First-principles data

tetragonal AuAg5Ba8 (I-4, #82)
functional: DFT-r2SCAN
elastic modulus c11: 36.8 GPa
elastic modulus c12: 11.1 GPa
elastic modulus c13: 10.5 GPa
elastic modulus c33: 36.0 GPa
elastic modulus c44: 2.3 GPa
elastic modulus c66: 4.2 GPa

orthorhombic CoTmSi (Pnma, #62)
functional: DFT-r2SCAN
elastic modulus c44: 93.3 GPa
elastic modulus c55: 67.8 GPa
elastic modulus c66: 85.3 GPa

monoclinic HfCrAgS4 (P2/m, #10)
functional: DFT-r2SCAN
elastic modulus c11: 129 GPa
elastic modulus c12: 39.1 GPa
elastic modulus c13: 34.1 GPa
elastic modulus c22: 142 GPa
elastic modulus c23: 35.0 GPa
elastic modulus c33: 75.1 GPa

orthorhombic NiZnMg14O16 (Pmmm, #47)
functional: r2SCAN+U
elastic modulus c44: 147 GPa
elastic modulus c55: 148 GPa
elastic modulus c66: 147 GPa

LaZn2AlSi (Imm2)
functional: DFT-r2SCAN
elastic modulus c11: 142 GPa
elastic modulus c12: 44.5 GPa
elastic modulus c13: 53.9 GPa
elastic modulus c22: 144 GPa
elastic modulus c23: 66.4 GPa
elastic modulus c33: 148 GPa

tetragonal In12MgSr3 (P4/mmm, #123)
functional: DFT-r2SCAN
elastic modulus c11: 60.4 GPa
elastic modulus c12: 27.7 GPa
elastic modulus c13: 24.3 GPa
elastic modulus c33: 29.1 GPa
elastic modulus c44: 23.5 GPa
elastic modulus c66: 26.4 GPa

monoclinic Ni2Ag2TeO6 (C2/m, #12)
functional: r2SCAN+U
remark: elastically unstable
elastic modulus c11: 216 GPa
elastic modulus c12: 95.5 GPa
elastic modulus c13: 47.5 GPa
elastic modulus c22: 246 GPa
elastic modulus c23: 85.4 GPa
elastic modulus c33: 170 GPa

BaIn3Ga (Cmcm)
functional: DFT-r2SCAN
elastic modulus c44: 27.3 GPa
elastic modulus c55: 16.9 GPa
elastic modulus c66: 26.4 GPa

cubic TiInAu3Te4 (P-43m, #215)
functional: r2SCAN+rVV10
remark: elastically unstable
elastic modulus c11: 55.2 GPa
elastic modulus c12: 36.9 GPa
elastic modulus c44: -6.3 GPa

orthorhombic Bi3Te4 (Cmmm, #65)
functional: r2SCAN+rVV10
elastic modulus c11: 48.6 GPa
elastic modulus c12: 13.9 GPa
elastic modulus c13: 47.6 GPa
elastic modulus c22: 96.6 GPa
elastic modulus c23: 12.5 GPa
elastic modulus c33: 60.5 GPa

orthorhombic Zn2Ir (Cmcm, #63)
functional: DFT-r2SCAN
elastic modulus c11: 248 GPa
elastic modulus c12: 147 GPa
elastic modulus c13: 151 GPa
elastic modulus c22: 255 GPa
elastic modulus c23: 116 GPa
elastic modulus c33: 320 GPa

monoclinic Sn7Ag2Ca6 (C2/m, #12)
functional: DFT-r2SCAN
elastic modulus c11: 79.3 GPa
elastic modulus c12: 30.4 GPa
elastic modulus c13: 30.7 GPa
elastic modulus c22: 75.9 GPa
elastic modulus c23: 26.6 GPa
elastic modulus c33: 87.7 GPa

La4CoSi (P-1)
functional: DFT-r2SCAN
elastic modulus c44: 19.0 GPa
elastic modulus c55: 19.6 GPa
elastic modulus c66: 14.6 GPa
elastic modulus c14: -1.1 GPa
elastic modulus c15: -2.2 GPa
elastic modulus c16: -8.0 GPa

monoclinic C12H10CoKN10 (C2/c, #15)
functional: r2SCAN+rVV10
elastic modulus c44: 15.2 GPa
elastic modulus c55: 10.2 GPa
elastic modulus c66: 6.4 GPa
elastic modulus c15: -5.4 GPa
elastic modulus c25: -0.1 GPa
elastic modulus c35: -5.9 GPa

trigonal IrCaSiO6 (P-31c, #163)
functional: DFT-r2SCAN
elastic modulus c11: 304 GPa
elastic modulus c12: 134 GPa
elastic modulus c13: 71.3 GPa
elastic modulus c33: 140 GPa
elastic modulus c44: 54.0 GPa
elastic modulus c15: 17.6 GPa

monoclinic Cu3NiY4 (Pm, #6)
functional: DFT-r2SCAN
elastic modulus c44: 33.8 GPa
elastic modulus c55: 22.4 GPa
elastic modulus c66: 33.3 GPa
elastic modulus c15: -1.5 GPa
elastic modulus c25: 0.7 GPa
elastic modulus c35: -1.4 GPa